Formula & Symmetry & Theory & Lattice energy [kJ/mol] \\
\hline
W2NCl9 & P2_1/c & r²SCAN+rVV10 & 215.2 \\